Calculated properties

| compound | symmetry | theory | result |
|---|---|---|---|
| ZrY3N4 | #65 | r2SCAN | unit cell volume (Z = 2) 221.3 Å³; volume per atom 13.83 Å³ |
| cubic MnKF3 | - | r2SCAN+D3 | volume of the conventional unit cell (Z = 1) 72.70 Å³ |
| CuSr2 | #12 | PBEsol | conventional cell volume 433.6 Å³; number of formula units Z 4; volume per atom 36.14 Å³ |
| Pd2BaPSb | #99 | PBEsol | cell volume 112.8 Å³; number of formula units Z 1; volume per atom 22.56 Å³ |
| Li5TlO4 | Pmmn | r2SCAN | unit-cell volume (Z = 2) 219.8 Å³ |
| VO2 | Pbca | PBEsol | unit cell volume (Z = 8) 239.6 Å³ |
| Ag(O2)F | Cmcm | r2SCAN+rVV10 | volume of the conventional unit cell 207.4 Å³; number of atoms in the cell 16 |
| hexagonal WC | P-6m2 | PET-MAD-S 1.6 (machine-learned potential) | cell volume V 21.07 Å³; number of atoms in the cell 2 |
| In3P2Sb | P3m1 | PET-OMAD-S (machine-learned potential) | unit cell volume 169.3 Å³; number of atoms in the cell 6 |
| HgCu2SiTe4 | #39 | LDA | unit-cell volume (32 atoms) 866.8 Å³; volume per atom 27.09 Å³ |
| AsTe5 | #164 | r2SCAN+rVV10 | volume of the unit cell (6 atoms) 178.0 Å³ |
| C13H14FNO6 | P-1 | r2SCAN+rVV10 | unit cell volume (70 atoms) 638.4 Å³ |
| Sn3AlAg2Ge3 | #63 | r2SCAN | cell volume V (Z = 8) 1812 Å³; volume per atom 25.16 Å³ |
| ZnPtBaGe2 | #119 | HSE06 | volume of the unit cell (Z = 2) 213.4 Å³ |
| NiFeP4 | #10 | PET-OMat-S (machine-learned potential) | conventional cell volume (6 atoms) 78.64 Å³; volume per atom 13.11 Å³ |
| ZnMg3F8 | #44 | PBE | unit cell volume 566.4 Å³; number of atoms in the cell 48 |